Na2CdSiS4 [I-42m] was studied in r2SCAN meta-GGA, where its unit cell volume equals 388.0 Å³ and its number of formula units Z equals 2. TaNbCo2 [P2_1/m] was studied in r2SCAN meta-GGA, where its unit cell volume equals 113.1 Å³ and its number of formula units Z equals 2. Ba5Ga5Sn [P-6m2] was studied in PET-OMAD-S (machine-learned potential), where its volume of the unit cell (11 atoms) equals 328.4 Å³. Within DFT-LDA, In2SbBi [P4mm] is found to have a unit cell volume of 113.1 Å³ and a number of formula units Z of 1. TaVCu6Zn4 [I4/mmm] was studied in DFT (PBEsol), where its conventional cell volume (Z = 2) equals 303.3 Å³. BN [F-43m] was studied in r²SCAN+rVV10, where its unit cell volume (8 atoms) equals 46.96 Å³ and its volume per atom equals 5.870 Å³. Within MACE-MPA-0 (machine-learned potential), Ba2PtCuN [P4/mmm] is found to have a volume of the conventional unit cell (5 atoms) of 130.2 Å³. Within r2SCAN meta-GGA, Ta2WZn2 [I4/mmm] is found to have a volume of the conventional unit cell (10 atoms) of 162.2 Å³.